WC run on HfTiMo2 (space group P4/mmm) finished: volume of the unit cell (4 atoms) = 66.48 Å³
MACE-MPA-0 (machine-learned potential) run on Mg₃STe₂ (space group P3̄m1) finished: volume of the unit cell (6 atoms) = 141.7 Å³, volume per atom = 23.61 Å³
r2SCAN run on Rh₂NbAl (space group Fm3̄m) finished: volume of the unit cell (Z = 4) = 239.0 Å³, volume per atom = 14.94 Å³
HSE06 run on Cu₇HfGeMo₃O₂₀ (space group P1) finished: volume of the unit cell (Z = 1) = 455.4 Å³
PBEsol run on ordered Sc₀.₅Al₀.₅N (space group P3m1) finished: volume of the unit cell (8 atoms) = 97.90 Å³
r2SCAN run on HfZn₂Al (space group P4/mmm) finished: volume of the unit cell = 64.44 Å³, number of formula units Z = 1
r²SCAN+SOC run on Cd₂ZnSSe₂ (space group Imm2) finished: volume of the unit cell = 305.0 Å³, number of atoms in the cell = 12
r2SCAN run on Ba₂CaSi₆ (space group R3̄) finished: volume of the unit cell (hexagonal axes, Z = 3) = 657.5 Å³, volume per atom = 24.35 Å³
r2SCAN run on Sr₅Ir₃O₁₂ (space group P6̄2m) finished: volume of the unit cell (Z = 1) = 276.8 Å³, volume per atom = 13.84 Å³
PBEsol run on NaKO (space group F4̄3m) finished: volume of the unit cell (Z = 4) = 216.1 Å³
WC run on HgZrN2 (space group R-3m) finished: volume of the unit cell (hexagonal axes, Z = 3) = 158.9 Å³, volume per atom = 13.24 Å³
PBE run on Zr2Sb (space group I4/mmm) finished: volume of the unit cell (Z = 4) = 273.1 Å³
LAK run on scandium oxysulphide (space group P3̄m1) finished: volume of the unit cell = 69.56 Å³, number of formula units Z = 1
r²SCAN+U run on CoAmO₃ (space group C2/m) finished: volume of the unit cell = 225.4 Å³, number of atoms in the cell = 20
PBEsol run on NaLiBe₂As₂ (space group P3̄m1) finished: volume of the unit cell = 99.93 Å³, number of formula units Z = 1, volume per atom = 16.66 Å³
r2SCAN run on YTiGe (space group P4/nmm) finished: volume of the unit cell = 126.0 Å³, number of atoms in the cell = 6
PBEsol run on CdZn3SSe3 (space group R3m) finished: volume of the unit cell (hexagonal axes) = 550.4 Å³, number of formula units Z = 3
PET-OMat-S (machine-learned potential) run on KRhTeSe (space group R3m) finished: volume of the unit cell (hexagonal axes, 12 atoms) = 314.5 Å³
r²SCAN+rVV10 run on Tc₂H (space group P3̄m1) finished: volume of the unit cell (3 atoms) = 30.03 Å³, volume per atom = 10.01 Å³
r²SCAN+rVV10 run on Ag₂SeBr₈ (space group P1̄) finished: volume of the unit cell (11 atoms) = 320.9 Å³
PBE+D4 run on NaCaIn₃P₄ (space group P4̄3m) finished: volume of the unit cell (Z = 1) = 237.6 Å³
r²SCAN+rVV10 run on Pr3RuGe2 (space group Pnma) finished: volume of the unit cell (Z = 4) = 608.9 Å³
LDA run on dizirconium silicide (space group I4/mcm) finished: volume of the unit cell = 222.1 Å³, number of formula units Z = 4
r²SCAN+rVV10 run on Ga4N3P (space group P3m1) (remark: doubtful: the cell may not be fully relaxed) finished: volume of the unit cell (Z = 2) = 301.4 Å³